Computed values

Task: estimate the r2SCAN result for Ag4(SO4)Te (P213).
Answer: vibrational entropy (50 K) 67 J/(mol K), vibrational entropy (100 K) 151 J/(mol K), vibrational entropy (200 K) 264 J/(mol K), vibrational entropy (298 K) 340 J/(mol K), vibrational entropy (600 K) 491 J/(mol K) and vibrational entropy (1000 K) 612 J/(mol K)

Task: estimate the PBEsol+DMFT result for CoNi3Cu4 (Fmm2).
Answer: electronic heat capacity coefficient γ 113.20 mJ/(mol K²)

Q: What does r2SCAN give for Y3WO9B (#173)?
A: The isochoric heat capacity (50 K) is 36 J/(mol K), the isochoric heat capacity (100 K) is 104 J/(mol K), the isochoric heat capacity (200 K) is 199 J/(mol K), the isochoric heat capacity (298 K) is 251 J/(mol K), the isochoric heat capacity (600 K) is 314 J/(mol K) and the isochoric heat capacity (1000 K) is 335 J/(mol K).

Task: estimate the r²SCAN+rVV10 result for amorphous 62.5Si3N4·37.5AlN (remark: a learned potential made the glass).
Answer: vibrational entropy at 300 K 1.20 k_B per atom and zero-point energy 110 meV/atom

Q: What does r²SCAN+U give for FeNaCs2F6 (#225)?
A: The vibrational entropy (50 K) is 33 J/(mol K), the vibrational entropy (100 K) is 102 J/(mol K), the vibrational entropy (200 K) is 220 J/(mol K), the vibrational entropy (298 K) is 306 J/(mol K), the vibrational entropy (600 K) is 470 J/(mol K) and the vibrational entropy (1000 K) is 595 J/(mol K).

Q: What does PBEsol+DMFT give for NiTaTiSi5 (#123)?
A: The electronic heat capacity coefficient γ is 13.856 mJ/(mol K²).

Q: What does r2SCAN give for Al3Co4Si (#123)?
A: The energy above hull is 13 meV/atom, the cohesive energy is 4.81 eV/atom, the states at Fermi level is 0.29 per eV per atom, the unenhanced Sommerfeld coefficient is 5.52 mJ/(mol K²) and the density is 6.45 g/cm³.

Q: What does r2SCAN give for ZnRhCa2 (#11)?
A: The energy above hull is 0.0 meV/atom, the cohesive energy is 3.19 eV/atom, the states at Fermi level is 0.36 per eV per atom, the unenhanced Sommerfeld coefficient is 3.40 mJ/(mol K²) and the density is 4.31 g/cm³.

Q: What does r2SCAN give for Co2TaMg (#123)?
A: The energy above hull is 7 meV/atom, the cohesive energy is 4.88 eV/atom, the states at Fermi level is 0.42 per eV per atom, the unenhanced Sommerfeld coefficient is 3.96 mJ/(mol K²), the density is 9.21 g/cm³ and the formation energy with spin-orbit coupling is -0.102 eV/atom.

Q: What does r²SCAN+U give for MnF3 (C2/c)?
A: The isochoric heat capacity (50 K) is 13.6 J/(mol K), the isochoric heat capacity (100 K) is 38.8 J/(mol K), the isochoric heat capacity (200 K) is 69.2 J/(mol K), the isochoric heat capacity (298 K) is 82.4 J/(mol K), the isochoric heat capacity (600 K) is 94.8 J/(mol K) and the isochoric heat capacity (1000 K) is 98.0 J/(mol K).
In the lab, MnF3 (C2/c) shows a heat capacity of 91 J/(mol K) (298 K).

Task: estimate the PBEsol+DMFT result for MoZrGe2Si2 (#12).
Answer: electronic heat capacity coefficient γ 4.458 mJ/(mol K²)

Task: estimate the r2SCAN result for Ga3Zn5 (#119).
Answer: energy above hull 83 meV/atom, cohesive energy 1.90 eV/atom, states at Fermi level 0.27 per eV per atom, unenhanced Sommerfeld coefficient 5.12 mJ/(mol K²) and density 7.21 g/cm³

Q: What does PET-OMAD-S (machine-learned potential) give for Al3IrPtRh (#99)?
A: The lowest optical phonon at the zone centre (negative if imaginary) is 65.31 cm⁻¹, the mean linear thermal expansion coefficient at 300 K is 10.36 10⁻⁶/K, the mean Grüneisen parameter at 300 K is 2.226, the heat capacity at constant pressure at 300 K is 138.72 J/(mol K) and the entropy at 298.15 K is 179.82 J/(mol K).

Q: What does r2SCAN give for Ca2NiCu3Sb4 (P-4m2)?
A: The energy above hull is 105 meV/atom, the cohesive energy is 3.50 eV/atom, the states at Fermi level is 0.39 per eV per atom, the unenhanced Sommerfeld coefficient is 9.1 mJ/(mol K²), the density is 6.43 g/cm³ and the formation energy with spin-orbit coupling is -0.425 eV/atom.

Task: estimate the r2SCAN result for Ir3Ta2B5 (#44).
Answer: energy above hull 55 meV/atom, cohesive energy 7.36 eV/atom, states at Fermi level 0.25 per eV per atom, unenhanced Sommerfeld coefficient 5.9 mJ/(mol K²), density 15.04 g/cm³ and formation energy with spin-orbit coupling -0.529 eV/atom

Q: What does r2SCAN give for CoMnZrP2 (#119)?
A: The energy above hull is 168 meV/atom, the cohesive energy is 4.92 eV/atom, the states at Fermi level is 0.48 per eV per atom, the unenhanced Sommerfeld coefficient is 5.65 mJ/(mol K²) and the density is 6.94 g/cm³.